{"compound": "Sr2MgAu4Ge3", "space_group": "No. 115", "method": "r2SCAN", "hull distance [meV per atom]": 26, "E_coh per atom [eV/atom]": 3.64, "electronic DOS g(EF) [per eV per atom]": 0.42, "Sommerfeld parameter γ from the bare DOS at EF [mJ/(mol K²)]": 9.9, "volumetric mass density [g cm⁻³]": 9.22, "formation energy E_f calculated with spin–orbit coupling (SOC) [eV/atom]": -0.598}
{"compound": "niobium gallium carbide (Nb2GaC)", "space_group": "No. 166", "method": "PBEsol+DMFT", "Sommerfeld coefficient γ [mJ/(mol K²)]": 4.696}